copper oxide (Cu2O) [I4_1/amd]; DFT (r2SCAN); magnitude of e²qQ/h at the O site: 5.67 MHz; highest ν_NQR(O): 1.70 MHz
barium indium silicide (Ba3InSi) [C2/m]; DFT (r2SCAN); calculated energy band gap: 0.00 eV
C17H13AgClN3S [P-1]; r²SCAN + spin-orbit coupling; r2SCAN band gap with spin-orbit coupling: 2.72 eV
Na3CePu2S6 [C2/m]; hybrid DFT (HSE06); calculated smallest direct band-gap energy E_g,dir: 2.50 eV
W3Mo intermetallic [P2/m], (011) slab, Mo termination above W; DFT (r2SCAN); work function Φ: 4.24 eV
rubidium yttrium copper sulfide (RbY2CuS4) [Cmcm], 300 K; DFT (r2SCAN); median mean free path of heat carriers: 38 nm; median heat-carrier speed: 2.5 km/s; τ_median of heat-conducting phonons: 14 ps
alumotantite (AlTaO4), vacant tantalum site (Va_Ta); r²SCAN with HSE06 band edges; no-phonon line energy for electron trapping by the defect in charge state -4: 2.90 eV; Franck–Condon relaxation energy on electron trapping by the -4 charge state: 1.79 eV; ⟨ħω⟩ (e⁻ capture, initial q = -4): 66 meV; lower limit of the Huang-Rhys parameter for electron capture at q = -4: 27.1; configuration-coordinate crossing-point barrier for electron capture by the -4 charge state: 0.17 eV; PL band maximum ħω_max for radiative capture of a CBM electron in charge state -4: 1.11 eV
TaNb2Mo3 intermetallic [Cmmm]; DFT (r2SCAN); a: 3.216 Å; b lattice parameter: 4.636 Å; unit cell dimension c: 13.42 Å; density ρ: 10.87 g/cm³; average nearest-neighbor distance: 2.752 Å